Task: estimate the DFT (r2SCAN) result for MnFe3Co4 (P4/mmm).
Answer: bare conduction-electron plasma energy E_p 5.50 eV, lowest of the three principal unscreened plasma energies 5.43 eV, lowest-energy plasmon 8.92 eV, solar absorptance of an opaque sample 41 %, light transmittance τ_v of a 10 nm layer 20 % and spectral width of the indefinite-permittivity range 0.00 eV

Q: What does DFT (r2SCAN) give for Ca3PdAl3Ge2 (P-62m)?
A: The bare conduction-electron plasma energy E_p is 3.36 eV, the lowest of the three principal unscreened plasma energies is 2.90 eV, the lowest-energy plasmon is 13.87 eV, the solar absorptance of an opaque sample is 48 %, the light transmittance τ_v of a 10 nm layer is 19 % and the spectral width of the indefinite-permittivity range is 0.00 eV.

Q: What does DFT (r2SCAN) give for ZrFe4B (P6/mmm)?
A: The bare conduction-electron plasma energy E_p is 3.76 eV, the lowest of the three principal unscreened plasma energies is 3.46 eV, the lowest-energy plasmon is 9.53 eV, the localised surface plasmon Q factor (−ε_1/ε_2) for 633 nm light is 0.04, the solar absorptance of an opaque sample is 39 % and the light transmittance τ_v of a 10 nm layer is 20 %.

Q: What does r2SCAN+rVV10 give for PtTe2I (C2/m)?
A: The bare conduction-electron plasma energy E_p is 4.41 eV, the lowest of the three principal unscreened plasma energies is 4.05 eV, the lowest-energy plasmon is 4.11 eV, the extent of the optically clear region above the plasmon energy is 0.00 eV, the solar absorptance of an opaque sample is 44 % and the light transmittance τ_v of a 10 nm layer is 17 %.

Q: What does DFT (r2SCAN) give for CaLa3Pd12 (P4/mmm)?
A: The bare conduction-electron plasma energy E_p is 3.96 eV, the lowest of the three principal unscreened plasma energies is 3.79 eV, the lowest-energy plasmon is 1.02 eV, the extent of the optically clear region above the plasmon energy is 0.00 eV, the solar absorptance of an opaque sample is 54 % and the light transmittance τ_v of a 10 nm layer is 21 %.

Q: What does DFT (r2SCAN) give for TaNiPtCu (I-4m2)?
A: The bare conduction-electron plasma energy E_p is 2.37 eV, the lowest of the three principal unscreened plasma energies is 1.55 eV, the lowest-energy plasmon is 14.94 eV, the solar absorptance of an opaque sample is 46 %, the light transmittance τ_v of a 10 nm layer is 16 % and the spectral width of the indefinite-permittivity range is 0.00 eV.

Task: estimate the DFT (r2SCAN) result for Mn2PdS4 (Fd-3m).
Answer: bare conduction-electron plasma energy E_p 2.66 eV, lowest-energy plasmon 20.66 eV, localised surface plasmon Q factor (−ε_1/ε_2) for 633 nm light 0.05, solar absorptance of an opaque sample 53 %, light transmittance τ_v of a 10 nm layer 43 % and mean ε2 over 800–2500 nm (interband only, no Drude term) 23

Q: What does DFT (r2SCAN) give for BaMg2Pb2 (P4/nmm)?
A: The bare conduction-electron plasma energy E_p is 4.27 eV, the lowest of the three principal unscreened plasma energies is 0.73 eV, the lowest-energy plasmon is 10.76 eV, the solar absorptance of an opaque sample is 46 %, the light transmittance τ_v of a 10 nm layer is 19 % and the spectral width of the indefinite-permittivity range is 0.83 eV.